compound; space group; case; method; remark; result; expt.
ZrPaN3; #12; -; r2SCAN; -; "6d-projected electron count per Pa site in the occupied bands 1.8; centroid of the occupied Pa 6d PDOS (E_VBM = 0) -3.44 eV; 5f-projected electron count per Pa site in the occupied bands 1.6; centroid of the occupied Pa 5f PDOS (E_VBM = 0) -1.80 eV; 4d-projected electron count per Zr site in the occupied bands 2.0; centroid of the occupied Zr 4d PDOS (E_VBM = 0) -3.03 eV"; -
a-Ni–Hf–Al (71 at.% Ni, 15 at.% Hf and 14 at.% Al); -; -; r2SCAN; a learned potential made the glass; "mass density ρm 9.656 g/cm3; per-atom formation energy -0.351 eV per atom"; -
Ca2Sr2As2O; #139; -; r²SCAN+rVV10; -; "ΔE_hull 0.0 meV per atom; atomization energy per atom 4.48 eV per atom; mass per unit volume 4.12 g/cm3"; -
IrRhCrV; #47; -; r²SCAN + spin-orbit coupling; -; mL(Cr) with spins along the a direction 0.011 μ_B; -
ZnAu2La8; #12; -; r2SCAN; -; "elastic constant C11 60.6 GPa; elastic constant C12 17.2 GPa; elastic constant C13 23.1 GPa; elastic constant C22 54.0 GPa; elastic constant C23 30.4 GPa; elastic constant C33 47.7 GPa"; -
InAgTeS; #9; n-type carriers; HSE06 + spin-orbit coupling; -; "thermopower at 600 K for a doping level of 1e+18 cm⁻³ -322 μV/K; thermopower at 600 K for a doping level of 1e+19 cm⁻³ -146 μV/K; thermopower at 600 K for a doping level of 1e+20 cm⁻³ -46 μV/K"; -
SrO; #194; -; r2SCAN; -; bulk modulus B 90 GPa; SrO (rock salt, Fm-3m): bulk modulus 91.21 GPa (single crystal, 298 K, adiabatic, ultrasonic pulse)
CuNaO; #139; -; r2SCAN; -; "DOS effective mass md* of the conduction band 0.94 m0; effective density of states in the conduction band at 300 K 2.3e+19 per cm³; energy distance from the lowest conduction band to the next 1.12 eV; hole effective mass mh* 6.5 m0; mh* (DOS) 7.0 m0; valence-band effective DOS at 300 K 4.6e+20 per cm³"; -